Simulation summary

monoclinic Ir$_3$Zn (C2/m) was studied in r2SCAN, where its energy above hull (E$_{hull}$) equals 34 meV atom⁻¹, its cohesive energy equals 5.80 eV atom⁻¹, its electronic density of states at the Fermi level N(E$_F$) equals 0.69 per eV per atom, its γ$_{band}$ equals 6.48 mJ/(mol K²), its mass per unit volume equals 18.98 g cm⁻³ and its energy of formation including the spin-orbit interaction equals -0.087 eV atom⁻¹.